When Ba1 Ca1 O6 Se1 Sr1 in No. 216 is calculated with r²SCAN, the average Bader volume per Ba atom is 21.4 Å³, the average Bader volume per Sr atom is 17.2 Å³, the average Bader volume per Ca atom is 10.6 Å³, the average Bader volume per Se atom is 6.1 Å³ and the average Bader volume per O atom is 13.0 Å³. When magnesium iridium aluminum silicide (Mg₂Ir₅AlSi₂) in No. 127 is calculated with r²SCAN, the average Bader volume per Mg atom is 5.4 Å³, the average Bader volume per Ir atom is 23.2 Å³, the average Bader volume per Al atom is 5.2 Å³ and the average Bader volume per Si atom is 7.6 Å³. When Cs3 O3 S1 V1 in No. 11 is calculated with r²SCAN+rVV10, the average Bader volume per Cs atom is 34.8 Å³, the average Bader volume per V atom is 8.1 Å³, the average Bader volume per O atom is 17.8 Å³ and the average Bader volume per S atom is 36.0 Å³. When titanium nickel aluminum silicide (Ti₃NiAl₃Si₂) in No. 189 is calculated with r²SCAN, the average Bader volume per Ti atom is 10.9 Å³, the average Bader volume per Ni atom is 24.6 Å³, the average Bader volume per Al atom is 7.8 Å³ and the average Bader volume per Si atom is 25.1 Å³. When scandium gallium antimonide (Sc₆Ga₅Sb) in No. 65 is calculated with r²SCAN, the average Bader volume per Sc atom is 12.7 Å³, the average Bader volume per Ga atom is 24.8 Å³ and the average Bader volume per Sb atom is 32.1 Å³. We ran r²SCAN on sodium zinc arsenide (NaZnAs) in No. 129 and found that its average Bader volume per Na atom is 9.9 Å³, its average Bader volume per Zn atom is 14.7 Å³ and its average Bader volume per As atom is 35.9 Å³. We ran r²SCAN on thallium neodymium silver sulfide (TlNdAg₂S₃) in No. 62 and found that its average Bader volume per Tl atom is 28.7 Å³, its average Bader volume per Ag atom is 19.6 Å³, its average Bader volume per Nd atom is 18.9 Å³ and its average Bader volume per S atom is 26.6 Å³. When intermetallic Sc₆In₅Sn in No. 71 is calculated with r²SCAN, the average Bader volume per Sc atom is 13.9 Å³, the average Bader volume per In atom is 30.2 Å³ and the average Bader volume per Sn atom is 32.9 Å³. When intermetallic La₃Ni₂Sn₂ in No. 71 is calculated with r²SCAN, the average Bader volume per La atom is 25.3 Å³, the average Bader volume per Ni atom is 20.6 Å³ and the average Bader volume per Sn atom is 35.5 Å³. We ran r²SCAN on niobium vanadium carbide (NbV₅C₃) in No. 12 and found that its average Bader volume per Nb atom is 14.6 Å³, its average Bader volume per V atom is 11.0 Å³ and its average Bader volume per C atom is 11.6 Å³. When As2 Ge1 Rb2 in No. 72 is calculated with r²SCAN+rVV10, the average Bader volume per Rb atom is 30.9 Å³, the average Bader volume per Ge atom is 18.1 Å³ and the average Bader volume per As atom is 42.2 Å³. We ran r²SCAN on C1 Co2 Ge1 Si1 Y2 in No. 8 and found that its average Bader volume per Y atom is 14.7 Å³, its average Bader volume per Co atom is 13.6 Å³, its average Bader volume per Ge atom is 20.9 Å³, its average Bader volume per Si atom is 19.2 Å³ and its average Bader volume per C atom is 13.0 Å³.